Computed values

Sc2Ru5ZnB2 (P4/mbm) | DFT-r2SCAN | E_above_hull 20 meV per atom | energy of cohesion 5.84 eV atom⁻¹ | density of states at the Fermi level 0.84 per eV per atom | bare Sommerfeld coefficient 19.8 mJ/(mol K²) | theoretical density 8.69 g/cc
BaRh₄B (P6/mmm) | DFT-r2SCAN | E_above_hull 53 meV per atom | energy of cohesion 5.25 eV atom⁻¹ | density of states at the Fermi level 0.85 per eV per atom | bare Sommerfeld coefficient 12.06 mJ/(mol K²) | theoretical density 9.50 g/cc
LaRh₆As₄ (P6̄m2) | DFT-r2SCAN | E_above_hull 17 meV per atom | energy of cohesion 5.12 eV atom⁻¹ | density of states at the Fermi level 0.51 per eV per atom | bare Sommerfeld coefficient 13.2 mJ/(mol K²) | theoretical density 10.01 g/cc
ZrTiSb (Pnma) | DFT-r2SCAN | E_above_hull 0.0 meV per atom | density of states at the Fermi level 0.50 per eV per atom | bare Sommerfeld coefficient 3.54 mJ/(mol K²) | theoretical density 6.99 g/cc | energy of formation including the spin-orbit interaction -0.727 eV atom⁻¹
MgNi₂IrC (P4/mmm) | DFT-r2SCAN | E_above_hull 49 meV per atom | energy of cohesion 5.28 eV atom⁻¹ | density of states at the Fermi level 0.32 per eV per atom | bare Sommerfeld coefficient 3.75 mJ/(mol K²) | theoretical density 9.72 g/cc | energy of formation including the spin-orbit interaction -0.124 eV atom⁻¹
CeCuSn (P6₃/mmc) | DFT-r2SCAN | E_above_hull 9 meV per atom | energy of cohesion 4.31 eV atom⁻¹ | density of states at the Fermi level 0.15 per eV per atom | bare Sommerfeld coefficient 1.08 mJ/(mol K²) | theoretical density 7.30 g/cc | energy of formation including the spin-orbit interaction -0.596 eV atom⁻¹
SnAsSe₃ (P6₃mc) | r2SCAN+rVV10 | E_above_hull 81 meV per atom | energy of cohesion 3.16 eV atom⁻¹ | density of states at the Fermi level 0.51 per eV per atom | bare Sommerfeld coefficient 6.00 mJ/(mol K²) | theoretical density 5.84 g/cc | energy of formation including the spin-orbit interaction -0.227 eV atom⁻¹
strontium monosilicide (SrSi) (Pnma) | DFT-r2SCAN | E_above_hull 9 meV per atom | energy of cohesion 3.77 eV atom⁻¹ | density of states at the Fermi level 0.21 per eV per atom | bare Sommerfeld coefficient 0.98 mJ/(mol K²) | theoretical density 3.48 g/cc; vs experiment: SrSi (CrB type (CaSi isotype), Cmcm): density 3.47 g/cm³ (single crystal, X-ray density)
Hf2PS2 (R-3m) | r2SCAN+rVV10 | E_above_hull 37 meV per atom | energy of cohesion 6.24 eV atom⁻¹ | density of states at the Fermi level 0.27 per eV per atom | bare Sommerfeld coefficient 3.15 mJ/(mol K²) | theoretical density 7.36 g/cc | energy of formation including the spin-orbit interaction -1.625 eV atom⁻¹
Y₂ScGe₂ (Immm) | DFT-r2SCAN | E_above_hull 88 meV per atom | energy of cohesion 4.88 eV atom⁻¹ | density of states at the Fermi level 0.42 per eV per atom | bare Sommerfeld coefficient 5.00 mJ/(mol K²) | theoretical density 5.27 g/cc
Sr₃LaV₄O₁₂ (I4/m) | r2SCAN+U | E_above_hull 0.0 meV per atom | density of states at the Fermi level 0.08 per eV per atom | bare Sommerfeld coefficient 3.6 mJ/(mol K²) | theoretical density 5.72 g/cc
BaZr₄S₈ (R3̄m) | r2SCAN+rVV10 | E_above_hull 22 meV per atom | energy of cohesion 5.86 eV atom⁻¹ | density of states at the Fermi level 0.37 per eV per atom | bare Sommerfeld coefficient 11.2 mJ/(mol K²) | theoretical density 3.64 g/cc